| Compound | Space group | Theory | Remark | Result |
|---|---|---|---|---|
| SrCu4Sn2 | #140 | PBEsol | - | unit cell volume 505.6 Å³; number of atoms in the cell 28; volume per atom 18.06 Å³ |
| TeSeO4 | #46 | PBE | - | unit-cell volume (24 atoms) 404.6 Å³ |
| NiAu | #129 | MACE-MPA-0 (machine-learned potential) | - | cell volume 58.37 Å³; number of formula units Z 2 |
| TiVMo2N2 | Amm2 | PBEsol | - | volume of the unit cell 139.0 Å³; number of formula units Z 2 |
| HfTa2B6 | #191 | PBE | - | cell volume 85.05 Å³; number of formula units Z 1 |
| Bi3InS6 | #160 | rev-vdW-DF2 | - | unit cell volume (hexagonal axes) 757.2 Å³; number of atoms in the cell 30 |
| Cu2ZnSiSe4 | #31 | r2SCAN | - | volume of the conventional unit cell (16 atoms) 338.2 Å³ |
| FePO4 | #33 | r2SCAN | - | volume of the conventional unit cell (Z = 4) 456.7 Å³ |
| ZrTi2Nb2In | P4mm | r2SCAN | - | volume of the unit cell 115.7 Å³; number of atoms in the cell 6; volume per atom 19.29 Å³ |
| Mn6Co5Ge | Cmmm | PET-OMat-S (machine-learned potential) | - | unit cell volume (24 atoms) 292.0 Å³ |
| Zn2GeSiN4 | Pm | PBEsol | - | cell volume (8 atoms) 87.91 Å³; volume per atom 10.99 Å³ |
| TaCo2Cu | #123 | SG4 | - | cell volume 47.87 Å³; number of formula units Z 1 |
| NaLi2P | #225 | LDA | - | unit cell volume 229.6 Å³; number of atoms in the cell 16 |
| HfZr2TiN4 | #25 | r2SCAN | - | cell volume V (8 atoms) 90.65 Å³; volume per atom 11.33 Å³ |
| TmFe6Ge6 | #71 | r2SCAN | - | conventional cell volume (78 atoms) 1101 Å³ |
| NaMg2Au | #225 | r2SCAN | - | cell volume V 310.7 Å³; number of formula units Z 4 |
| BiTaO4 | #88 | r2SCAN | - | unit cell volume (Z = 4) 320.9 Å³; volume per atom 13.37 Å³ |
| YZn3Ni2 | Cmmm | HSE06 | - | unit cell volume 185.7 Å³; number of formula units Z 2; volume per atom 15.48 Å³ |
| AuMg3Zn2 | Amm2 | SevenNet-0 (machine-learned potential) | - | unit cell volume 215.2 Å³; number of formula units Z 2; volume per atom 17.93 Å³ |
| InGaP2 | Cm | PET-MAD-S 1.6 (machine-learned potential) | - | volume of the conventional unit cell 548.7 Å³; number of atoms in the cell 24 |
| hexagonal Co2Ge | P63/mmc | r2SCAN | - | conventional cell volume (6 atoms) 67.01 Å³ |
| BaAgAuF6 | C2 | LDA | - | unit cell volume 284.3 Å³; number of atoms in the cell 18; volume per atom 15.79 Å³ |
| Tm2Ir2H3 | Im-3m | r2SCAN | - | unit cell volume (Z = 4) 351.1 Å³; volume per atom 12.54 Å³ |
| Hf4SnS5Se5 | #156 | r2SCAN+D3(BJ) | - | unit cell volume 359.3 Å³; number of formula units Z 1 |
| Ni5Sn2 | P4/mmm | MACE-MPA-0 (machine-learned potential) | - | volume of the unit cell (Z = 1) 101.0 Å³; volume per atom 14.42 Å³ |
| In4AsPSb2 | #82 | HSE06 | - | unit cell volume 492.7 Å³; number of formula units Z 2 |
| AgRhCu3 | #10 | HSE06 | - | unit cell volume (Z = 2) 136.0 Å³ |
| fluorite-type LaH2 | #225 | PET-OMATPES (a learned potential that was trained on r2SCAN), at its own relaxed structure and not DFT's | - | unit cell volume (12 atoms) 182.0 Å³ |
| Fe2Ni | #63 | MEAM (force field) | doubtful: it relaxed to a cell whose proportions differ from the given one's by over 8% | conventional cell volume 139.7 Å³; number of formula units Z 4; volume per atom 11.65 Å³ |
| ordered Sn0.5Si0.5O2 | #150 | PBEsol | - | unit cell volume (24 atoms) 465.3 Å³; volume per atom 19.39 Å³ |
| CaMg2NpO6 | #146 | r2SCAN | - | unit cell volume (hexagonal axes, Z = 3) 371.4 Å³ |
| rocksalt SnAs | - | r2SCAN | - | cell volume V (8 atoms) 190.3 Å³ |